PdCu2F8 (P2_1/c, #14); r²SCAN shifted to the HSE06 gap; lowest photon energy with direct absorption coefficient α_dir ≥ 1 μm⁻¹ 2.84 eV; theoretical excess of the optical onset over the energy gap 0.01 eV; lowest photon energy with direct absorption coefficient α_dir ≥ 10 μm⁻¹ 2.98 eV; α at 589 nm (direct transitions only) 0.00 per μm; theoretical maximum power conversion efficiency of a 0.5 μm thick solar cell from direct absorption 6.4 %
C2H5N4O3PZn (P2_1/c, #14); r²SCAN+rVV10 shifted to the HSE06 gap; lowest photon energy with direct absorption coefficient α_dir ≥ 1 μm⁻¹ 6.13 eV; theoretical excess of the optical onset over the energy gap 0.02 eV; lowest photon energy with direct absorption coefficient α_dir ≥ 10 μm⁻¹ 6.13 eV; α at 589 nm (direct transitions only) 0.00 per μm; theoretical maximum power conversion efficiency of a 0.5 μm thick solar cell from direct absorption 0.0 %
URb2Br4Cl2 (C2/m, #12); r²SCAN+U shifted to the HSE06 gap; lowest photon energy with direct absorption coefficient α_dir ≥ 1 μm⁻¹ 3.10 eV; theoretical excess of the optical onset over the energy gap 0.11 eV; lowest photon energy with direct absorption coefficient α_dir ≥ 10 μm⁻¹ 4.33 eV; α at 589 nm (direct transitions only) 0.00 per μm; theoretical maximum power conversion efficiency of a 0.5 μm thick solar cell from direct absorption 1.0 %
VCs2F4 (I4/mmm, #139); r²SCAN+U shifted to the HSE06 gap; lowest photon energy with direct absorption coefficient α_dir ≥ 1 μm⁻¹ 4.38 eV; theoretical excess of the optical onset over the energy gap 0.72 eV; lowest photon energy with direct absorption coefficient α_dir ≥ 10 μm⁻¹ 5.73 eV; α at 589 nm (direct transitions only) 0.00 per μm; theoretical maximum power conversion efficiency of a 0.5 μm thick solar cell from direct absorption 0.0 %
Cs8H5F3 (R-3m, #166); r²SCAN+rVV10 shifted to the HSE06 gap; lowest photon energy with direct absorption coefficient α_dir ≥ 1 μm⁻¹ 3.63 eV; theoretical excess of the optical onset over the energy gap 0.06 eV; lowest photon energy with direct absorption coefficient α_dir ≥ 10 μm⁻¹ 4.61 eV; α at 589 nm (direct transitions only) 0.00 per μm; theoretical maximum power conversion efficiency of a 0.5 μm thick solar cell from direct absorption 0.7 %
KCaCrF6 (P-31c); r²SCAN+U shifted to the HSE06 gap; lowest photon energy with direct absorption coefficient α_dir ≥ 1 μm⁻¹ 6.11 eV; theoretical excess of the optical onset over the energy gap 0.05 eV; lowest photon energy with direct absorption coefficient α_dir ≥ 10 μm⁻¹ 8.78 eV; α at 589 nm (direct transitions only) 0.00 per μm; theoretical maximum power conversion efficiency of a 0.5 μm thick solar cell from direct absorption 0.0 %
B-type scandium(III) oxide; r²SCAN shifted to the HSE06 gap; lowest photon energy with direct absorption coefficient α_dir ≥ 1 μm⁻¹ 5.53 eV; theoretical excess of the optical onset over the energy gap 0.30 eV; lowest photon energy with direct absorption coefficient α_dir ≥ 10 μm⁻¹ 5.99 eV; α at 589 nm (direct transitions only) 0.00 per μm; theoretical maximum power conversion efficiency of a 0.5 μm thick solar cell from direct absorption 0.0 %
GaSnSbO6 (P-31c); r²SCAN shifted to the HSE06 gap; lowest photon energy with direct absorption coefficient α_dir ≥ 1 μm⁻¹ 3.11 eV; theoretical excess of the optical onset over the energy gap 0.11 eV; lowest photon energy with direct absorption coefficient α_dir ≥ 10 μm⁻¹ 5.58 eV; α at 589 nm (direct transitions only) 0.00 per μm; theoretical maximum power conversion efficiency of a 0.5 μm thick solar cell from direct absorption 3.3 %
TiLi3KO4 (P-1, #2); r²SCAN shifted to the HSE06 gap; lowest photon energy with direct absorption coefficient α_dir ≥ 1 μm⁻¹ 6.58 eV; theoretical excess of the optical onset over the energy gap 0.12 eV; lowest photon energy with direct absorption coefficient α_dir ≥ 10 μm⁻¹ 6.70 eV; α at 589 nm (direct transitions only) 0.00 per μm; theoretical maximum power conversion efficiency of a 0.5 μm thick solar cell from direct absorption 0.0 %
C18H22N4O4 (P-1, #2); r²SCAN+rVV10 shifted to the HSE06 gap; lowest photon energy with direct absorption coefficient α_dir ≥ 1 μm⁻¹ 3.27 eV; theoretical excess of the optical onset over the energy gap 0.07 eV; lowest photon energy with direct absorption coefficient α_dir ≥ 10 μm⁻¹ 4.06 eV; α at 589 nm (direct transitions only) 0.00 per μm; theoretical maximum power conversion efficiency of a 0.5 μm thick solar cell from direct absorption 1.5 %
BeTmCsSe3 (P2_1/m, #11); r²SCAN+rVV10 shifted to the HSE06 gap (remark: 4f levels left out); lowest photon energy with direct absorption coefficient α_dir ≥ 1 μm⁻¹ 3.23 eV; theoretical excess of the optical onset over the energy gap 0.34 eV; lowest photon energy with direct absorption coefficient α_dir ≥ 10 μm⁻¹ 4.07 eV; α at 589 nm (direct transitions only) 0.00 per μm; theoretical maximum power conversion efficiency of a 0.5 μm thick solar cell from direct absorption 2.4 %
Cd2PbCs3F9 (P-3m1, #164); r²SCAN shifted to the HSE06 gap; lowest photon energy with direct absorption coefficient α_dir ≥ 1 μm⁻¹ 5.83 eV; theoretical excess of the optical onset over the energy gap 0.98 eV; lowest photon energy with direct absorption coefficient α_dir ≥ 10 μm⁻¹ 5.83 eV; α at 589 nm (direct transitions only) 0.00 per μm; theoretical maximum power conversion efficiency of a 0.5 μm thick solar cell from direct absorption 0.0 %
PdLi2O3 (C2/m, #12); r²SCAN shifted to the HSE06 gap; lowest photon energy with direct absorption coefficient α_dir ≥ 1 μm⁻¹ 3.53 eV; theoretical excess of the optical onset over the energy gap 0.33 eV; lowest photon energy with direct absorption coefficient α_dir ≥ 10 μm⁻¹ 3.71 eV; α at 589 nm (direct transitions only) 0.00 per μm; theoretical maximum power conversion efficiency of a 0.5 μm thick solar cell from direct absorption 1.1 %
C14H10S5 (P-1, #2); r²SCAN+rVV10 shifted to the HSE06 gap; lowest photon energy with direct absorption coefficient α_dir ≥ 1 μm⁻¹ 3.18 eV; theoretical excess of the optical onset over the energy gap 0.18 eV; lowest photon energy with direct absorption coefficient α_dir ≥ 10 μm⁻¹ 3.73 eV; α at 589 nm (direct transitions only) 0.00 per μm; theoretical maximum power conversion efficiency of a 0.5 μm thick solar cell from direct absorption 2.6 %
ZnRbBrCl2 (P2_1/m, #11); r²SCAN+rVV10 shifted to the HSE06 gap; lowest photon energy with direct absorption coefficient α_dir ≥ 1 μm⁻¹ 5.62 eV; theoretical excess of the optical onset over the energy gap 0.06 eV; lowest photon energy with direct absorption coefficient α_dir ≥ 10 μm⁻¹ 6.18 eV; α at 589 nm (direct transitions only) 0.00 per μm; theoretical maximum power conversion efficiency of a 0.5 μm thick solar cell from direct absorption 0.0 %
Zn2Rb2OS2 (C2/m, #12); r²SCAN shifted to the HSE06 gap; lowest photon energy with direct absorption coefficient α_dir ≥ 1 μm⁻¹ 3.66 eV; theoretical excess of the optical onset over the energy gap 0.08 eV; lowest photon energy with direct absorption coefficient α_dir ≥ 10 μm⁻¹ 4.52 eV; α at 589 nm (direct transitions only) 0.00 per μm; theoretical maximum power conversion efficiency of a 0.5 μm thick solar cell from direct absorption 0.7 %
Y2Mo3O12 (yttrium molybdate) (P-42_1m, #113); r²SCAN shifted to the HSE06 gap; lowest photon energy with direct absorption coefficient α_dir ≥ 1 μm⁻¹ 5.22 eV; theoretical excess of the optical onset over the energy gap 0.19 eV; lowest photon energy with direct absorption coefficient α_dir ≥ 10 μm⁻¹ 5.57 eV; α at 589 nm (direct transitions only) 0.00 per μm; theoretical maximum power conversion efficiency of a 0.5 μm thick solar cell from direct absorption 0.0 %
NiHgNa2F7 (Imma, #74); r²SCAN+U shifted to the HSE06 gap; lowest photon energy with direct absorption coefficient α_dir ≥ 1 μm⁻¹ 3.48 eV; theoretical excess of the optical onset over the energy gap 0.19 eV; lowest photon energy with direct absorption coefficient α_dir ≥ 10 μm⁻¹ 5.31 eV; α at 589 nm (direct transitions only) 0.00 per μm; theoretical maximum power conversion efficiency of a 0.5 μm thick solar cell from direct absorption 1.3 %
PaHCl6 (P-1, #2); r²SCAN+rVV10 shifted to the HSE06 gap; lowest photon energy with direct absorption coefficient α_dir ≥ 1 μm⁻¹ 4.29 eV; theoretical excess of the optical onset over the energy gap 0.20 eV; lowest photon energy with direct absorption coefficient α_dir ≥ 10 μm⁻¹ 4.40 eV; α at 589 nm (direct transitions only) 0.00 per μm; theoretical maximum power conversion efficiency of a 0.5 μm thick solar cell from direct absorption 0.0 %
SnGaBrCl4 (C2/m, #12); r²SCAN+rVV10 shifted to the HSE06 gap; lowest photon energy with direct absorption coefficient α_dir ≥ 1 μm⁻¹ 3.97 eV; theoretical excess of the optical onset over the energy gap 0.06 eV; lowest photon energy with direct absorption coefficient α_dir ≥ 10 μm⁻¹ 4.12 eV; α at 589 nm (direct transitions only) 0.00 per μm; theoretical maximum power conversion efficiency of a 0.5 μm thick solar cell from direct absorption 0.0 %
Na2CdNiCl6 (R3); r²SCAN+U shifted to the HSE06 gap; lowest photon energy with direct absorption coefficient α_dir ≥ 1 μm⁻¹ 4.30 eV; theoretical excess of the optical onset over the energy gap 0.07 eV; lowest photon energy with direct absorption coefficient α_dir ≥ 10 μm⁻¹ 4.47 eV; α at 589 nm (direct transitions only) 0.00 per μm; theoretical maximum power conversion efficiency of a 0.5 μm thick solar cell from direct absorption 0.0 %
CuClF (Pmmn, #59); r²SCAN+rVV10 shifted to the HSE06 gap; lowest photon energy with direct absorption coefficient α_dir ≥ 1 μm⁻¹ 3.31 eV; theoretical excess of the optical onset over the energy gap 0.05 eV; lowest photon energy with direct absorption coefficient α_dir ≥ 10 μm⁻¹ 3.51 eV; α at 589 nm (direct transitions only) 0.00 per μm; theoretical maximum power conversion efficiency of a 0.5 μm thick solar cell from direct absorption 2.3 %
ZrBa4O6 (R-3c, #167); r²SCAN shifted to the HSE06 gap; lowest photon energy with direct absorption coefficient α_dir ≥ 1 μm⁻¹ 4.79 eV; theoretical excess of the optical onset over the energy gap 0.21 eV; lowest photon energy with direct absorption coefficient α_dir ≥ 10 μm⁻¹ 4.92 eV; α at 589 nm (direct transitions only) 0.00 per μm; theoretical maximum power conversion efficiency of a 0.5 μm thick solar cell from direct absorption 0.0 %
LiNa2KH4 (Cmcm, #63); r²SCAN shifted to the HSE06 gap; lowest photon energy with direct absorption coefficient α_dir ≥ 1 μm⁻¹ 5.16 eV; theoretical excess of the optical onset over the energy gap 0.36 eV; lowest photon energy with direct absorption coefficient α_dir ≥ 10 μm⁻¹ 5.54 eV; α at 589 nm (direct transitions only) 0.00 per μm; theoretical maximum power conversion efficiency of a 0.5 μm thick solar cell from direct absorption 0.0 %
LaNaK2F6 (P2_1/c, #14); r²SCAN shifted to the HSE06 gap; lowest photon energy with direct absorption coefficient α_dir ≥ 1 μm⁻¹ 8.89 eV; theoretical excess of the optical onset over the energy gap 0.28 eV; lowest photon energy with direct absorption coefficient α_dir ≥ 10 μm⁻¹ 9.30 eV; α at 589 nm (direct transitions only) 0.00 per μm; theoretical maximum power conversion efficiency of a 0.5 μm thick solar cell from direct absorption 0.0 %
Zn3Mg4Sb2O12 (C2/c, #15); r²SCAN shifted to the HSE06 gap; lowest photon energy with direct absorption coefficient α_dir ≥ 1 μm⁻¹ 3.70 eV; theoretical excess of the optical onset over the energy gap 0.07 eV; lowest photon energy with direct absorption coefficient α_dir ≥ 10 μm⁻¹ 5.23 eV; α at 589 nm (direct transitions only) 0.00 per μm; theoretical maximum power conversion efficiency of a 0.5 μm thick solar cell from direct absorption 0.6 %
NpLiRbO3 (Cmcm, #63); r²SCAN shifted to the HSE06 gap; lowest photon energy with direct absorption coefficient α_dir ≥ 1 μm⁻¹ 2.98 eV; theoretical excess of the optical onset over the energy gap 0.06 eV; lowest photon energy with direct absorption coefficient α_dir ≥ 10 μm⁻¹ 3.05 eV; α at 589 nm (direct transitions only) 0.00 per μm; theoretical maximum power conversion efficiency of a 0.5 μm thick solar cell from direct absorption 4.9 %
PrCsSiO4 (P2_1/m, #11); r²SCAN shifted to the HSE06 gap (remark: 4f levels left out); lowest photon energy with direct absorption coefficient α_dir ≥ 1 μm⁻¹ 6.39 eV; theoretical excess of the optical onset over the energy gap 0.15 eV; lowest photon energy with direct absorption coefficient α_dir ≥ 10 μm⁻¹ 7.24 eV; α at 589 nm (direct transitions only) 0.00 per μm; theoretical maximum power conversion efficiency of a 0.5 μm thick solar cell from direct absorption 0.0 %
C18H9BO3 (C2/c); r²SCAN+rVV10 shifted to the HSE06 gap; lowest photon energy with direct absorption coefficient α_dir ≥ 1 μm⁻¹ 3.50 eV; theoretical excess of the optical onset over the energy gap 0.05 eV; lowest photon energy with direct absorption coefficient α_dir ≥ 10 μm⁻¹ 3.56 eV; α at 589 nm (direct transitions only) 0.00 per μm; theoretical maximum power conversion efficiency of a 0.5 μm thick solar cell from direct absorption 1.2 %
PbAl2Ti2O8 (P-3); r²SCAN shifted to the HSE06 gap + SOC; lowest photon energy with direct absorption coefficient α_dir ≥ 1 μm⁻¹ 5.32 eV; theoretical excess of the optical onset over the energy gap 0.01 eV; lowest photon energy with direct absorption coefficient α_dir ≥ 10 μm⁻¹ 5.32 eV; α at 589 nm (direct transitions only) 0.00 per μm; theoretical maximum power conversion efficiency of a 0.5 μm thick solar cell from direct absorption 0.0 %
NpNaRb2O4 (P2/m, #10); r²SCAN shifted to the HSE06 gap; lowest photon energy with direct absorption coefficient α_dir ≥ 1 μm⁻¹ 3.47 eV; theoretical excess of the optical onset over the energy gap 0.17 eV; lowest photon energy with direct absorption coefficient α_dir ≥ 10 μm⁻¹ 3.50 eV; α at 589 nm (direct transitions only) 0.00 per μm; theoretical maximum power conversion efficiency of a 0.5 μm thick solar cell from direct absorption 1.3 %
KMgFeP2O8 (P2_1/c, #14); r²SCAN+U shifted to the HSE06 gap; lowest photon energy with direct absorption coefficient α_dir ≥ 1 μm⁻¹ 4.04 eV; theoretical excess of the optical onset over the energy gap 0.00 eV; lowest photon energy with direct absorption coefficient α_dir ≥ 10 μm⁻¹ 4.16 eV; α at 589 nm (direct transitions only) 0.00 per μm; theoretical maximum power conversion efficiency of a 0.5 μm thick solar cell from direct absorption 0.0 %